Calculated properties

According to DFT-r2SCAN, DyMoC2 (Pnma) (remark: 4f moments left out) has a magnetic moment of 0.00 μB/formula unit. According to DFT-r2SCAN, ErCl3 (Cmcm) (remark: 4f moments left out) has a magnetic moment of 0.00 μB/formula unit. According to WC, PdFe2 (#71) has a magnetic moment of 5.87 μB/formula unit. At the DFT-r2SCAN level, MnRuRh2Ga2 (#8) (remark: another spin order may be lower) shows a magnetic moment of 4.03 μB/formula unit. At the DFT-r2SCAN level, CoNi6Rh (#123) shows a magnetic moment of 7.43 μB/formula unit. At the WC level, PdFeCoNi (Pmmm) (remark: another spin order may be lower) shows a magnetic moment of 5.69 μB/formula unit. At the vdW-DF3-opt2 level, C15 NbCo2 (#227) shows a magnetic moment of 0.00 μB/formula unit. According to DFT-PBE, beta-dipotassium carbonate (#15) has a magnetic moment of 0.00 μB/formula unit. According to DFT-HSE06, CaRhMnSi2 (I-4m2) has a magnetic moment of 3.49 μB/formula unit. At the DFT-r2SCAN level, Fe6IrSi (#166) (remark: another spin order may be lower) shows a magnetic moment of 16.84 μB/formula unit. At the DFT-PBEsol level, Mg2CdF6 (P-31m) shows a magnetic moment of 0.00 μB/formula unit. At the DFT-HSE06 level, NbNi2Fe (#123) shows a magnetic moment of 2.18 μB/formula unit. At the DFT-r2SCAN level, NaBeCrS3 (Cmcm) shows a magnetic moment of 0.00 μB/formula unit. According to r2SCAN+rVV10, CdBe3Te4 (#121) has a magnetic moment of 0.00 μB/formula unit. According to DFT-r2SCAN, PtIr3S6 (#7) has a magnetic moment of 0.00 μB/formula unit. According to DFT-PBEsol, CoAgCu2 (#156) (remark: another spin order may be lower) has a magnetic moment of 1.66 μB/formula unit.